DFT results

| Crystal | Symmetry | Functional | Result |
|---|---|---|---|
| hexagonal Ge2Sb2Te5 | P-3m1 | rev-vdW-DF2 | cell volume (9 atoms) 273.3 Å³ |
| WMoS₂Te₂ | Pm | rVV10 | cell volume 272.7 Å³; number of formula units Z 2 |
| VFeCoGa | F-43m | N12 | cell volume 182.4 Å³; number of formula units Z 4 |
| Hf₃Te | I-4 | r2SCAN meta-GGA | cell volume (Z = 8) 701.8 Å³ |
| scheelite-type NaIO₄ | I4₁/a | BLYP | cell volume 379.9 Å³; number of atoms in the cell 24 |
| Hg4Se3Te | R3m | HSE06 hybrid DFT | cell volume (hexagonal axes) 741.8 Å³; number of formula units Z 3 |
| RhIrB₂ | P-6m2 | r2SCAN meta-GGA | cell volume (4 atoms) 41.16 Å³ |
| Mn₃Ir₄ | R3 | r2SCAN meta-GGA | cell volume (hexagonal axes) 293.8 Å³; number of formula units Z 3; volume per atom 13.99 Å³ |
| Co₈O(PO₄)₄Cl₃ | P1 | r2SCAN+U | cell volume 406.1 Å³; number of atoms in the cell 32 |
| Ti₁₀Ga₃As₃ | P-62m | r2SCAN meta-GGA | cell volume 255.8 Å³; number of formula units Z 1 |
| Bi₄Si₃O₁₂ | I-43d | r2SCAN0 | cell volume (Z = 4) 1084 Å³; volume per atom 14.26 Å³ |
| CuAuSi | Fmmm | r2SCAN meta-GGA | cell volume 379.4 Å³; number of atoms in the cell 24 |
| GaB₄P₄Sb | I-4 | DFT-LDA | cell volume (Z = 2) 276.7 Å³ |
| HgN₂ | C2/m | r2SCAN meta-GGA | cell volume 157.5 Å³; number of atoms in the cell 6 |
| Cu₁₆In₈Al₈GeS₃₁ | P1 | r2SCANh | cell volume 1277 Å³; number of atoms in the cell 64 |
| SrN | C2/m | r2SCAN meta-GGA | cell volume (Z = 8) 341.9 Å³; volume per atom 21.37 Å³ |
| LiPt | P-6m2 | PET-OMat-S (machine-learned potential) | cell volume 27.77 Å³; number of atoms in the cell 2 |
| CsAgGa₂Br₈ | P-3 | r2SCAN+rVV10 | cell volume (Z = 1) 377.6 Å³ |
| Cu₂Te₂S | C2/m | vdW-DF-cx | cell volume 449.6 Å³; number of formula units Z 4 |
| C₅H₈Te₃ | C2/c | HSE06+D3 | cell volume (Z = 4) 1008 Å³ |
| SnBiSbTe₄ | R3m | vdW-DF-cx | cell volume (hexagonal axes) 698.4 Å³; number of formula units Z 3 |
| CoNb₂O₆ | P4₂/mnm | HSE06 hybrid DFT | cell volume (18 atoms) 204.8 Å³ |
| RbAs₄O₆F | P1 | rev-vdW-DF2 | cell volume (12 atoms) 216.2 Å³; volume per atom 18.02 Å³ |
| MnRhF₆ | P-1 | r2SCAN+U | cell volume 95.84 Å³; number of atoms in the cell 8 |